Calculations on rhombohedral Hf2SnSrO6 in R3 with PBEsol yield a Debye temperature ΘD from the average sound velocity of 299.9 K.
Calculations on hexagonal InTa4SiC2 in P-6m2 with r2SCAN yield a ρ × λ (worst axis) of 48.3 ×10⁻¹⁶ Ω m².
With r2SCAN+rVV10, we obtain for monoclinic C16H12N2 in P2_1/c a C–H nearest-neighbor distance of 1.08 angstrom, a C–N nearest-neighbor distance of 1.16 angstrom and a nearest-neighbour spacing d(C–C) of 1.38 angstrom.
Calculations on orthorhombic CdSb2 in Pna2_1 with r2SCAN+rVV10 yield a ΔE(VB1–VB2) of 0.00 eV.